Calculations on Ta2NbTe6 (#12) with PET-MAD-S 1.6 (machine-learned potential) yield a volume of the unit cell of 511.2 Å³, a number of formula units Z of 2 and a volume per atom of 28.40 Å³.

Calculations on MgZnSSe (#156) with DFT-PBE yield a volume of the unit cell of 373.8 Å³ and a number of atoms in the cell of 16.

With N12, we obtain for HfAu2 (#191) a volume of the unit cell (Z = 1) of 53.80 Å³.

Calculations on CsHS (P21/m) with PET-OMat-S (machine-learned potential) yield a volume of the unit cell of 194.6 Å³, a number of atoms in the cell of 6 and a volume per atom of 32.43 Å³.

With DFT-r2SCAN, we obtain for Ni6GaTe2 (#107) a volume of the unit cell (Z = 2) of 259.0 Å³.

With DFT-r2SCAN, we obtain for Tc2Ir3Pt (#38) a volume of the unit cell of 171.4 Å³ and a number of atoms in the cell of 12.

With DFT-PBEsol, we obtain for InGaZnO4 (IGZO) (#160) a volume of the unit cell (hexagonal axes, 21 atoms) of 245.9 Å³.

Calculations on Hf4S5 (#31) with r²SCAN+rVV10 yield a volume of the unit cell of 328.5 Å³ and a number of formula units Z of 2.

Calculations on Be2TeO (#115) with DFT-r2SCAN yield a volume of the unit cell (Z = 1) of 54.45 Å³.

With DFT-PBE, we obtain for LiCu2 (#139) a volume of the unit cell (6 atoms) of 75.76 Å³ and a volume per atom of 12.63 Å³.

Calculations on ordered In1.5Al0.5O3 (#155) with SevenNet-l3i5 (machine-learned potential) yield a volume of the unit cell (hexagonal axes, 60 atoms) of 722.0 Å³.

With r²SCAN+rVV10, we obtain for C14H16MnN2O6 (#14) a volume of the unit cell (Z = 2) of 714.5 Å³.

Calculations on La12Ni6Zn (#204) with DFT-r2SCAN yield a volume of the unit cell (Z = 2) of 1047 Å³.

With DFT (LDA), we obtain for CuIn2 (#225) a volume of the unit cell (12 atoms) of 234.5 Å³ and a volume per atom of 19.54 Å³.

With r²SCAN+D3(BJ)-ATM, we obtain for ordered Hf0.5Ti1.5Ge (#107) a volume of the unit cell (12 atoms) of 201.0 Å³.

Calculations on ordered Si0.375Ge0.625O2 (#1) with DFT-PBEsol yield a volume of the unit cell (24 atoms) of 302.9 Å³.